First-principles data

Within SevenNet-l3i5 (machine-learned potential), BaCu intermetallic (space group R-3m) is found to have a unit-cell volume (hexagonal axes, Z = 6) of 433.0 Å³ and a volume per atom of 36.09 Å³.
Within DFT-r2SCAN, the cesium protactinium uranium oxide Cs2PaUO6 (space group Fm-3m) is found to have a volume of the conventional unit cell (Z = 4) of 684.8 Å³.
Within DFT-PBEsol, W4Mo4Cr intermetallic (space group Fmmm) is found to have a cell volume of 543.4 Å³ and a number of formula units Z of 4.
Within DFT-r2SCAN, the bismuth copper iron oxide BiCu3Fe4O12 (space group R-3) is found to have a unit cell volume (hexagonal axes, Z = 3) of 591.6 Å³ and a volume per atom of 9.860 Å³.
the barium vanadium oxide BaV6O11 (space group P63/mmc) was studied in DFT-r2SCAN, where its cell volume (Z = 2) equals 385.6 Å³ and its volume per atom equals 10.71 Å³.
Within DFT-r2SCAN, Mg2InGa4 intermetallic (space group Imm2) is found to have a volume of the unit cell (Z = 4) of 557.5 Å³.
MgCaO2 (space group R-3m) was studied in rigid-ion Morse (force field), where its volume of the unit cell (hexagonal axes) equals 138.5 Å³ and its number of formula units Z equals 3.
GaAl2In2N4As (space group Imm2) was studied in r2SCAN+D3(BJ)-ATM+SOC, where its cell volume V (20 atoms) equals 283.2 Å³ and its volume per atom equals 14.16 Å³.
Within DFT-HSE06, the lanthanum actinium aluminum oxide LaAcAl2O6 (space group Fm-3m) is found to have a unit cell volume (40 atoms) of 444.0 Å³.
SnGe2Si5 (space group Pmm2) was studied in r2SCAN+rVV10, where its unit cell volume equals 178.5 Å³, its number of atoms in the cell equals 8 and its volume per atom equals 22.31 Å³.
Within DFT-PBE, skutterudite Fe4CeP12 is found to have a volume of the conventional unit cell of 472.6 Å³ and a number of atoms in the cell of 34.
Within DFT-r2SCAN, V3Mn4Al (space group Im-3m) is found to have a cell volume (Z = 2) of 216.3 Å³.
Within DFT-r2SCAN, FeMn2GeN (space group I4/mcm) (remark: doubtful: a missing or small moment may come from starting with too little spin, or none) is found to have a volume of the unit cell (Z = 4) of 204.7 Å³ and a volume per atom of 10.24 Å³.
LiV2H6 (space group I4/mmm) was studied in DFT-r2SCAN, where its unit cell volume equals 121.5 Å³ and its number of atoms in the cell equals 18.
Within r2SCANh, Zn2Si2SbAs3 (space group C2) is found to have a cell volume of 364.3 Å³ and a number of formula units Z of 2.
Within DFT-r2SCAN, Mo6Ni7 intermetallic (space group R-3m) is found to have a unit cell volume (hexagonal axes) of 493.4 Å³ and a number of formula units Z of 3.